formula & space group & system & method & remark & result \\
\hline
Cd₂Sn₂SbP₃ & No. 5 & n-type carriers & r2SCAN+SOC & The undoped crystal's own electrons and holes change the coefficient by 10 μV/K or more up to 10¹⁸ per cm³ at 900 K, and the second set's often at heavier doping and lower temperature too. Those values hang on the gap, and on giving electrons and holes the same relaxation time. r2SCAN usually makes a gap too narrow. HSE06 gives these bands a gap of 0.79 eV & Seebeck coefficient at 900 K and a carrier concentration of 1e+18 cm⁻³ -220 uV/K; Seebeck coefficient at 900 K and a carrier concentration of 1e+19 cm⁻³ -151 uV/K; Seebeck coefficient at 900 K and a carrier concentration of 1e+20 cm⁻³ -113 uV/K \\
Ba₇SrTi₈O₂₄ & No. 107 & n-type carriers & r2SCAN+SOC & - & Seebeck coefficient at 900 K and a carrier concentration of 1e+18 cm⁻³ -674 uV/K; Seebeck coefficient at 900 K and a carrier concentration of 1e+19 cm⁻³ -476 uV/K; Seebeck coefficient at 900 K and a carrier concentration of 1e+20 cm⁻³ -280 uV/K; Seebeck coefficient at 900 K and a carrier concentration of 1e+21 cm⁻³ -103 uV/K \\
RbPt₂Se₃ & No. 166 & n-type carriers & r2SCAN+SOC & The undoped crystal's own electrons and holes change the coefficient by 10 μV/K or more up to 10¹⁸ per cm³ at 900 K, and the second set's often at heavier doping and lower temperature too. Those values hang on the gap, and on giving electrons and holes the same relaxation time. r2SCAN usually makes a gap too narrow. HSE06 gives these bands a gap of 1.53 eV & Seebeck coefficient at 900 K and a carrier concentration of 1e+18 cm⁻³ -554 uV/K; Seebeck coefficient at 900 K and a carrier concentration of 1e+19 cm⁻³ -435 uV/K; Seebeck coefficient at 900 K and a carrier concentration of 1e+20 cm⁻³ -244 uV/K; Seebeck coefficient at 900 K and a carrier concentration of 1e+21 cm⁻³ -85 uV/K \\
zincblende SiC & - & n-type carriers & HSE06+SOC & - & Seebeck coefficient at 900 K and a carrier concentration of 1e+18 cm⁻³ -582 uV/K; Seebeck coefficient at 900 K and a carrier concentration of 1e+19 cm⁻³ -385 uV/K; Seebeck coefficient at 900 K and a carrier concentration of 1e+20 cm⁻³ -196 uV/K; Seebeck coefficient at 900 K and a carrier concentration of 1e+21 cm⁻³ -61 uV/K \\
BaMg(CO3)2 & R-3m & electrons & r2SCAN+SOC & - & Seebeck coefficient at 900 K and a carrier concentration of 1e+18 cm⁻³ -672 uV/K; Seebeck coefficient at 900 K and a carrier concentration of 1e+19 cm⁻³ -474 uV/K; Seebeck coefficient at 900 K and a carrier concentration of 1e+20 cm⁻³ -282 uV/K; Seebeck coefficient at 900 K and a carrier concentration of 1e+21 cm⁻³ -119 uV/K \\
AgInSnS₄ & No. 74 & n-type carriers & HSE06+SOC & - & Seebeck coefficient at 900 K and a carrier concentration of 1e+18 cm⁻³ -444 uV/K; Seebeck coefficient at 900 K and a carrier concentration of 1e+19 cm⁻³ -255 uV/K; Seebeck coefficient at 900 K and a carrier concentration of 1e+20 cm⁻³ -126 uV/K \\
enargite-type Cu₃PSe₄ & - & n-type carriers & r2SCAN+SOC & The undoped crystal's own electrons and holes change the coefficient by 10 μV/K or more up to 10¹⁸ per cm³ at 600 K and up to 10¹⁹ at 900 K, and the second set's often at heavier doping and lower temperature too. Those values hang on the gap, and on giving electrons and holes the same relaxation time. r2SCAN usually makes a gap too narrow. HSE06 gives these bands a gap of 1.02 eV & Seebeck coefficient at 900 K and a carrier concentration of 1e+18 cm⁻³ -121 uV/K; Seebeck coefficient at 900 K and a carrier concentration of 1e+19 cm⁻³ -218 uV/K; Seebeck coefficient at 900 K and a carrier concentration of 1e+20 cm⁻³ -249 uV/K; Seebeck coefficient at 900 K and a carrier concentration of 1e+21 cm⁻³ -117 uV/K \\
Li₂In₂GeS₆ & No. 9 & holes in the valence band & r2SCAN+SOC & - & Seebeck coefficient at 900 K and a carrier concentration of 1e+18 cm⁻³ 760 uV/K; Seebeck coefficient at 900 K and a carrier concentration of 1e+19 cm⁻³ 562 uV/K; Seebeck coefficient at 900 K and a carrier concentration of 1e+20 cm⁻³ 365 uV/K; Seebeck coefficient at 900 K and a carrier concentration of 1e+21 cm⁻³ 180 uV/K \\
HfNiSi & Pnma & electrons & HSE06+SOC & - & Seebeck coefficient at 900 K and a carrier concentration of 1e+18 cm⁻³ -36 uV/K; Seebeck coefficient at 900 K and a carrier concentration of 1e+19 cm⁻³ -37 uV/K; Seebeck coefficient at 900 K and a carrier concentration of 1e+20 cm⁻³ -47 uV/K; Seebeck coefficient at 900 K and a carrier concentration of 1e+21 cm⁻³ -90 uV/K \\
Ba3SrZn2W2O12 & R3m & electrons & HSE06+SOC & - & Seebeck coefficient at 900 K and a carrier concentration of 1e+18 cm⁻³ -787 uV/K; Seebeck coefficient at 900 K and a carrier concentration of 1e+19 cm⁻³ -589 uV/K; Seebeck coefficient at 900 K and a carrier concentration of 1e+20 cm⁻³ -391 uV/K; Seebeck coefficient at 900 K and a carrier concentration of 1e+21 cm⁻³ -195 uV/K \\
β-K₂CO₃ & - & n-type carriers & r2SCAN+SOC & - & Seebeck coefficient at 900 K and a carrier concentration of 1e+18 cm⁻³ -570 uV/K; Seebeck coefficient at 900 K and a carrier concentration of 1e+19 cm⁻³ -373 uV/K; Seebeck coefficient at 900 K and a carrier concentration of 1e+20 cm⁻³ -186 uV/K \\
BaAs₃ & No. 12 & holes in the valence band & r2SCAN+SOC & The undoped crystal's own electrons and holes change the coefficient by 10 μV/K or more up to 10²⁰ per cm³ at 300 K, up to 10²⁰ at 600 K and up to 10²⁰ at 900 K, and the second set's often at heavier doping and lower temperature too. Those values, of which some even have their sign reversed, hang on the overlap, and on giving electrons and holes the same relaxation time. r2SCAN can close a real gap & Seebeck coefficient at 900 K and a carrier concentration of 1e+18 cm⁻³ -14 uV/K; Seebeck coefficient at 900 K and a carrier concentration of 1e+19 cm⁻³ -11 uV/K; Seebeck coefficient at 900 K and a carrier concentration of 1e+20 cm⁻³ 16 uV/K; Seebeck coefficient at 900 K and a carrier concentration of 1e+21 cm⁻³ 31 uV/K \\